Simulation summary

BaCaZr2O6 in Cmcm by r²SCAN -> unit-cell volume 561.1 Å³, number of formula units Z 4
MgZn4Te5 in I-4 by r²SCAN -> unit-cell volume (20 atoms) 591.4 Å³
Ti2BTe in R-3m by LDA -> unit-cell volume (hexagonal axes, Z = 3) 185.2 Å³
ordered Na0.5Li0.5NbO3 in R3 by GGA-PBE -> unit-cell volume (hexagonal axes) 352.2 Å³, number of atoms in the cell 30
Ni3In2 in P-3m1 by SG4 -> unit-cell volume (Z = 1) 76.37 Å³
Mn4Os2Zn2C in P4/mmm by r²SCAN -> unit-cell volume (9 atoms) 115.5 Å³
PdAu2Bi3 in R3m by r²SCAN -> unit-cell volume (hexagonal axes) 443.0 Å³, number of atoms in the cell 18
HfGeO3 in R-3 by r²SCAN -> unit-cell volume (hexagonal axes, Z = 6) 489.6 Å³
PbZnSSe in R3m by GGA-PBEsol -> unit-cell volume (hexagonal axes) 969.4 Å³, number of formula units Z 9, volume per atom 26.93 Å³
Mg4S2SeTe in Cm by PBEsol+D3(BJ) -> unit-cell volume 408.0 Å³, number of atoms in the cell 16
cubic double perovskite Ba2ScTaO6 by LDA -> unit-cell volume 536.7 Å³, number of atoms in the cell 40
Gd3Ni2Pb in Pmmn by r²SCAN -> unit-cell volume 298.6 Å³, number of formula units Z 2
LiBiCl4 in P-1 by r2SCAN+rVV10 -> unit-cell volume 287.8 Å³, number of atoms in the cell 12, volume per atom 23.98 Å³
CsKMnCl4 in P21/m by r2SCAN+U+rVV10 -> unit-cell volume (Z = 2) 426.2 Å³
YLaTa2O8 in C2 by GGA-PBE -> unit-cell volume 319.4 Å³, number of formula units Z 2, volume per atom 13.31 Å³
Bi2TeO6 in P42/mnm by r²SCAN -> unit-cell volume 267.1 Å³, number of formula units Z 2, volume per atom 14.84 Å³
V2SnC in R-3m by r²SCAN -> unit-cell volume (hexagonal axes, 12 atoms) 165.2 Å³
KTe in Pbam by HSE06 -> unit-cell volume (8 atoms) 293.2 Å³, volume per atom 36.66 Å³
Sr3Sc2O5Se in P4/mmm by r2SCAN+D3(BJ)-ATM -> unit-cell volume (Z = 1) 180.7 Å³
LaAlGe in I41md by PET-OMat-S (machine-learned potential) -> unit-cell volume (Z = 4) 284.1 Å³
Sn3S4Te2 in C2/m by rVV10 -> unit-cell volume (18 atoms) 498.4 Å³
Cd3Zn5Te8 in R3m by PBEsol+D3(BJ) -> unit-cell volume (hexagonal axes) 1429 Å³, number of formula units Z 3, volume per atom 29.78 Å³
Fr2RbYF6 in Fm-3m by r²SCAN -> unit-cell volume 914.8 Å³, number of atoms in the cell 40, volume per atom 22.87 Å³
Ca2TiZrO6 in P4/mmm by GGA-PBEsol -> unit-cell volume 125.4 Å³, number of formula units Z 1, volume per atom 12.54 Å³
BaCaSn2O6 in Amm2 by rigid-ion Morse (force field) -> unit-cell volume 270.1 Å³, number of formula units Z 2, volume per atom 13.50 Å³
Ga2AlAs2P in P3m1 by r²SCAN -> unit-cell volume 263.4 Å³, number of atoms in the cell 12, volume per atom 21.95 Å³
WSnO4 in Cmmm by GGA-PBEsol -> unit-cell volume 143.4 Å³, number of formula units Z 2
KSrZr2O6 in P4/mmm by GGA-PBEsol -> unit-cell volume (10 atoms) 142.7 Å³
PrNd4N5 in I4 by r²SCAN -> unit-cell volume (20 atoms) 345.4 Å³, volume per atom 17.27 Å³
gamma′-GaSe in R-3m by PET-OMat-S+D3(BJ) (machine-learned potential) -> unit-cell volume (hexagonal axes) 295.4 Å³, number of formula units Z 6, volume per atom 24.62 Å³
BaHBr2 in P2/m by r²SCAN -> unit-cell volume 233.3 Å³, number of atoms in the cell 8
Ni2STe in P-4m2 by SCAN -> unit-cell volume 72.52 Å³, number of formula units Z 1, volume per atom 18.13 Å³